- L12 TiZn3 (Pm-3m): r²SCAN real permittivity ε′ at 633 nm -4.3, imaginary permittivity ε″ at 633 nm 12
- NaAlS2 (R3m): PET-OMat-S (machine-learned potential) formation energy from the elements -1.16 eV per atom
- C₁₂H₁₆Br₂N₂Na₂O₇S₂ (No. 5), negative charge carriers (e⁻): HSE06 + SOC (remark: The electrons are so heavy that they may hop rather than move in bands, which the calculation assumes) thermopower S with 1e+18 carriers/cm³ at 900 K -792 μV K⁻¹, thermopower S with 1e+19 carriers/cm³ at 900 K -594 μV K⁻¹, thermopower S with 1e+20 carriers/cm³ at 900 K -395 μV K⁻¹, thermopower S with 1e+21 carriers/cm³ at 900 K -189 μV K⁻¹
- LaMgSi (No. 62): r²SCAN real permittivity ε′ at 633 nm 4.8, imaginary permittivity ε″ at 633 nm 20
- Co₂TeO₃ (No. 15): r2SCAN+U ratio of bulk to shear moduli (K/G) 2.51, longitudinal sound velocity vL 3.62 km s⁻¹, transverse sound velocity 1.85 km s⁻¹, average sound velocity 2.07 km s⁻¹, Debye temperature 255 K, amorphous limit of the lattice thermal conductivity 0.70 W/mK
- CuPt-ordered InGaP2 (R3m): r²SCAN largest linear electro-optic coefficient 3.46 pm/V, maximum electro-optic figure of merit n³r 105 pm/V, maximum electro-optic figure of merit n³r/ε (ε along the field) 8.65 pm/V
- V₃Br₇Cl (No. 156): HSE computed direct gap Eg^dir 0.89 eV
- PtPdNi₄ (No. 216): r²SCAN volume 12.1 Å³ per atom
- tritin tetraoxide (No. 135), calculated at 600 K: r²SCAN phonon frequency below which 50% of the heat is carried 36 cm^-1, phonon frequency below which 90% of the heat is carried 180 cm^-1
- CuAgZn6 (Pmm2): r²SCAN average Bader charge of Cu -0.19 e, average Bader charge of Ag -0.39 e, average Bader charge of Zn 0.10 e
- Sr₂BiH (No. 129): r2SCAN shifted to the HSE06 gap + SOC n⊥c (λ = 589 nm) 3.78, refractive index along the c axis at 589 nm 3.85
- orthorhombic dinickel silicide, neutral missing Ni atom, Ni-rich chemical potential, lattice site 4c, frac. coords. [0.17, 0.25, 0.56]: r²SCAN formation energy before geometry optimization 1.39 eV, ΔM_net 0.0 μ_B
- wurtz-stannite Ag₂CdSiS₄: r²SCAN calculated density 4.52 g/cm³, energy relative to competing phases -13 meV atom⁻¹, atomisation energy per atom 3.49 eV per atom
- Sr₅B₄TeO₁₄ (No. 128): r²SCAN me* (∥ ab) 1.0 mₑ, electron m* (∥ c) 0.88 mₑ
- scheelite lutetium vanadate, single Lu ↔ V site swap, charge: 0: r²SCAN formation energy of a close antisite pair 4.97 eV
- K₂Nd₂PaSe₆ (No. 12): r2SCAN+rVV10 shifted to the HSE06 gap (remark: 4f levels left out) computed offset of the absorption onset above the band gap 0.06 eV, direct absorption onset at α = 10 μm⁻¹ 4.24 eV, absorption coefficient at 589 nm from direct transitions 1.7 per μm, ideal PCE at 0.5 μm absorber thickness (direct transitions only) 16.5 %
- ScInCrCl₆ (No. 5): r2SCAN + SOC mL(Cr) with the spin axis along [1 0 −0.71] -0.029 μ_B
- Cs₂SnSe₃ (No. 12): r2SCAN and r2SCAN+rVV10 high-frequency dielectric constant 4.01, phonon contribution to the static permittivity 3.38, n 2.00, optical anisotropy Δn 0.149, R (below Eg) 0.112, high-frequency polarizability α∞ 28.2 Å³ per formula unit
- K₂MnNb₆Cl₁₈ (No. 148): r2SCAN+U F_vib(50 K) 34 meV atom⁻¹, F_vib(100 K) 31 meV atom⁻¹, F_vib(200 K) 13 meV atom⁻¹, F_vib(298 K) -15 meV atom⁻¹, F_vib(600 K) -144 meV atom⁻¹, F_vib(1000 K) -374 meV atom⁻¹
- Ho₂Ni₂Pb (No. 65): r²SCAN real permittivity ε′ at 633 nm -1.6, imaginary permittivity ε″ at 633 nm 16
- Rb5SbO5 (C2): r²SCAN Vzz(Sb) 5.65 ×10²¹ V/m², ηQ(Sb) 0.54, magnitude of e²qQ/h at the Sb site 74.2 MHz, frequency of the uppermost Sb NQR line 21.2 MHz
- LaRuSn (No. 62): r²SCAN Sn 5s PDOS per atom integrated over occupied states 1.3, normalized first moment of the occupied Sn 5s projected density of states about EF -7.55 eV, Sn 5p PDOS per atom integrated over occupied states 2.6, normalized first moment of the occupied Sn 5p projected density of states about EF -2.61 eV
- FeC₆H₂O₄N₂·2H₂O (No. 2), (100) slab, terminated by H (out of H₂O) over HO (out of H₂O) and O, from the bulk band edges: r2SCAN+rVV10 E_vac − E_CBM 3.97 eV
- HfCo₄In (No. 216): r²SCAN modulus of hydrostatic compression 137 GPa
- chalcopyrite zinc germanium diarsenide (No. 122), geometry optimized with r2SCAN: G0W0@PBE computed VBM–CBM gap 0.72 eV; vs measured: band gap 1.16 eV (thermal gap, extrapolated to 0 K, conductivity)
- tantalum(IV) oxide (No. 88): r²SCAN high-frequency dielectric constant 10.6, phonon contribution to the static permittivity 15.4, n 3.25, optical anisotropy Δn 0.056, R (below Eg) 0.280, high-frequency polarizability α∞ 6.35 Å³ per formula unit
- AlNpF6 (Fm-3m): r2SCAN+U shortest Al–F distance 1.81 angstrom, shortest Np–F distance 2.32 angstrom
- HgInPSe (No. 160): r2SCAN+rVV10 square root of the c-axis mean-square displacement (MSD) of Hg at 298 K 0.139 angstrom, r.m.s. amplitude of thermal vibration of Hg transverse to the c-axis at T = 298 K 0.208 angstrom, square root of the c-axis mean-square displacement (MSD) of In at 298 K 0.126 angstrom, r.m.s. amplitude of thermal vibration of In transverse to the c-axis at T = 298 K 0.115 angstrom, square root of the c-axis mean-square displacement (MSD) of P at 298 K 0.123 angstrom, r.m.s. amplitude of thermal vibration of P transverse to the c-axis at T = 298 K 0.107 angstrom
- Mg₄Al₃Cr₄AsS₁₆ (No. 10): r²SCAN formation energy from the elements -1.20 eV per atom
- Cs₂PaBr₅Cl (No. 107): r2SCAN+rVV10 me* (∥ ab) 6.5 mₑ, electron m* (∥ c) 13 mₑ
- UBrF₂ (No. 63): r2SCAN+U F 2p PDOS per atom integrated over occupied states 5.5, centre of gravity of the occupied F 2p states with respect to the top of the valence band -6.62 eV
- Rb₂Ho₂PaSe₆ (No. 12): r2SCAN+rVV10 shifted to the HSE06 gap (remark: 4f levels left out) computed offset of the absorption onset above the band gap 0.03 eV, direct absorption onset at α = 10 μm⁻¹ 4.34 eV, absorption coefficient at 589 nm from direct transitions 0.00 per μm, ideal PCE at 0.5 μm absorber thickness (direct transitions only) 13.8 %